Formula; Symmetry; Method; Result
monoclinic Zr2STe3; Cm, #8; TASK; average DOS within approximately ±0.4 eV of the Fermi level 0.119 states/eV per atom
tetragonal PdTl2LiF6; I4/mmm, #139; HSE; "maximum absolute local magnetic moment on Pd (atomic-sphere integration) 0.62 μB; maximum absolute local magnetic moment on F (atomic-sphere integration) 0.11 μB"
In2Al3N5; R-3m; DFT-LDA; calculated smallest direct gap 2.405 eV
Cs2Pd(SO4)2; P-1; r²SCAN; "2p-projected electron count per O site in the occupied bands 4.9; normalized first moment of the occupied O 2p projected density of states about the VBM -3.58 eV"